SnFeN₂ in Pna2₁ by DFT-r2SCAN => magnetic moment per formula unit 0.00 μB
ZnPdSr in P6₃/mmc by DFT-r2SCAN => total magnetic moment 0.00 μB per formula unit
LuN in Fm-3m by DFT-PBE => magnetic moment 0.00 μB per formula unit
NbO₅P in Pna2₁ by DFT-r2SCAN => net moment 0.00 μB/formula unit
Pt₄SrAs₆ in R-3 by DFT-HSE06 => magnetic moment 0.00 μB per formula unit
WAmRaKO₆ in F-43m by DFT-r2SCAN => net moment 6.0 μB per formula unit
FeMn₂CSn in P4/mmm by DFT-PBE (remark: doubtful; another spin order may be lower) => magnetic moment 3.24 μB per formula unit
AlFe₂Mn₂B₄ in Immm by DFT-r2SCAN => total spin moment 6.90 μB/formula unit
PdLa₃Ge₂ in Pnma by DFT-r2SCAN => net moment 1.0 μB per formula unit
RaThBr6 in R-3 by DFT-r2SCAN => net moment per formula unit 0.00 μB
Hf₈N₇H in Fm-3m by DFT-r2SCAN => magnetic moment 0.00 μB/formula unit
AlPdMg in Imma by r2SCAN+rVV10 => total magnetic moment 0.00 μB/formula unit
Co₆VTi₅ in Immm by DFT-r2SCAN => net moment per formula unit 6.8 μB
PbCa₂H in P4/nmm by DFT (LDA) => magnetic moment 0.00 μB per formula unit
Al₂CoCr in P4/mmm by DFT-PBEsol => magnetic moment 0.39 μB per formula unit
MnSO₄F in C2/c by r2SCAN+U => magnetic moment 0.00 μB/formula unit
Pd2TiIn in Fm-3m by r2SCAN+rVV10 => total magnetic moment 0.00 μB/formula unit
MgTh in Pm-3m by DFT-r2SCAN => total magnetic moment per formula unit 0.00 μB
BiPb in P4/mmm by DFT-r2SCAN => magnetic moment 0.00 μB per formula unit
MnNiO2 in P4/mmm by DFT-PBEsol (remark: another spin order may be lower) => total spin moment 5.66 μB per formula unit
γ′-Fe₄N by DFT-HSE06 => magnetic moment per formula unit 11.31 μB
Co5PtCu in I4mm by TM (remark: another spin order may be lower) => magnetic moment per formula unit 8.85 μB
L12 PdNi₃ in Pm-3m by DFT-PBEsol => total magnetic moment per formula unit 2.38 μB
LiIrF6 in R-3 by DFT-HSE06 (remark: other calculations of this phase find no net moment) => total spin moment per formula unit 2.0 μB
Co₂Fe in I4/mmm by DFT-r2SCAN => net moment 6.56 μB/formula unit
HgRbAs in P6₃/mmc by DFT-r2SCAN => net moment 0.00 μB per formula unit
InCuCo₂ in P4/mmm by SCAN (remark: another spin order may be lower) => total spin moment 3.27 μB/formula unit
CaMnF4 in Cmc21 by DFT-PBE => magnetic moment 0.00 μB per formula unit
BeNi₆W in P4/mmm by DFT-r2SCAN => magnetic moment 0.00 μB per formula unit
CsK2H3 in Immm by r2SCAN+rVV10 => magnetic moment per formula unit 0.00 μB
rock-salt HgSe in Fm-3m by DFT-PBE => magnetic moment 0.00 μB per formula unit
Co₄Mn₃Ge in Im-3m by DFT-r2SCAN => magnetic moment 13.03 μB/formula unit